Within PET-OMat-S (machine-learned potential), tetragonal La3PtTe2 (space group I4/mmm, #139) is found to have a volume of the unit cell (12 atoms) of 387.6 Å³. Within WC, hexagonal LuAu2 (space group P6/mmm, #191) is found to have a unit cell volume (Z = 1) of 60.62 Å³. Within SevenNet-0 (machine-learned potential), cubic LiZn2Pt (space group Fm-3m, #225) is found to have a conventional cell volume (16 atoms) of 228.3 Å³. orthorhombic Cs2CuVTe3S (space group Pbcm, #57) was studied in DFT (r2SCAN), where its volume of the unit cell (32 atoms) equals 1172 Å³.